Calculated properties

crystal, space group, method, net moment [μB per formula unit]
pyrochlore iron(III) fluoride, -, r²SCAN, 0.00
ZrSe5, Cmcm, rev-vdW-DF2, 0.00